Simulation summary

formula & symmetry & theory & result \\
\hline
Hf2PdC & Cmcm & GGA-PBEsol & volume of the conventional unit cell (16 atoms) 242.2 Å³ \\
tetragonal Mg2KPS & I4mm & r2SCAN meta-GGA & unit cell volume (Z = 2) 252.3 Å³ \\
triclinic AlAg2BTeSe3 & P1 & r2SCAN meta-GGA & conventional cell volume 184.9 Å³; number of formula units Z 1 \\
tetragonal LaCaSe2 & P4/mmm & DFT-LDA & volume of the conventional unit cell (Z = 1) 103.0 Å³ \\
rhombohedral CuBa2O2Cl & R-3m & r²SCAN+rVV10 & cell volume (hexagonal axes) 443.0 Å³; number of atoms in the cell 18; volume per atom 24.61 Å³ \\
orthorhombic WNb & Cmmm & rMS-RPBEl & unit cell volume 66.52 Å³; number of formula units Z 2; volume per atom 16.63 Å³ \\
Li8ICl7 & Fm-3m & r2SCAN meta-GGA & unit cell volume 1145 Å³; number of formula units Z 4 \\
trigonal InZnTlCl6 & P312 & optB88-vdW & volume of the conventional unit cell (9 atoms) 253.5 Å³ \\
trigonal Ca2RbCs3F9 & P-3m1 & r2SCAN meta-GGA & unit cell volume 314.2 Å³; number of atoms in the cell 15 \\
cubic La2BaS4 & Fd-3m & GGA-PBEsol & conventional cell volume 1818 Å³; number of atoms in the cell 56 \\
PbCN2 & P63/mmc & WC & conventional cell volume (8 atoms) 139.8 Å³ \\
tetragonal BiSn & I-4m2 & GGA-PBE & cell volume (Z = 2) 126.3 Å³ \\